Calculated properties

Formula	Space group	System	Theory	Remark	m_e* [mₑ]	measured
zinc-blende SiC	-	+3% biaxial strain in the (110) plane, other dimensions held	PBE	-	0.30	unstrained SiC (zincblende, F-43m): electron mass 0.31 m_e
wurtzite BP	P63mc	+2.4% biaxial strain in the (11-20) plane	GFN1-xTB (tight binding)	-	0.20	unstrained BP (zincblende, F-43m): electron mass 0.67 m_e (300 K)
Co2O3	#167	-	r2SCAN	-	2.68	-
hexagonal Na3P	-	-	PBEsol	-	0.08	-
CaAlSiH	#156	-3% biaxial strain in the (0001) plane	PBEsol+D3	-	0.36	-
Li3Sb	Fm-3m	-0.8% biaxial strain in the (001) plane	r2SCAN	-	0.36	-
rhombohedral perovskite KNbO3	-	-	WC	-	0.65	-
2H-SnS2	#164	-	LDA	-	0.35	-
antifluorite Li2O	-	-	PBEsol+SOC	-	0.51	-
Ag3RhNb2S6	#166	-	r2SCAN	-	0.51	-
HfSiC2	#156	-	WC	-	0.34	-
Te2ICl	C2/m	-	r2SCAN	-	0.30	-
BeZrN2	P3m1	-	r2SCAN	-	0.78	-
ZrSSe	#156	-	r2SCAN	-	0.62	-
hexagonal La2O3	P-3m1	-2.4% uniaxial strain along [0001]	LDA	-	1.22	-
r-BN	-	freestanding sheet, 5 layers	LDA (VWN)	-	0.49	-
antifluorite Li2S	-	-1.2% biaxial strain in the (111) plane	PBEsol	-	0.39	-
Cs2Sn2Cl3I3	#115	-	PBE	doubtful: the gap is so narrow that the bands may be inverted	0.10	-
Sr2CaMgF8	#139	-	PBEsol	-	0.55	-
antifluorite Rb2S	-	-	WC	-	0.34	-
Sr2ScNbO6	#123	-	PBEsol	doubtful	0.42	-
ZrGeTe3Se	#62	-	r²SCAN+rVV10	-	0.86	-
Li8GeO6	#8	-	r2SCAN	-	0.61	-
Li8TeO3	#221	-	PBE	-	0.53	-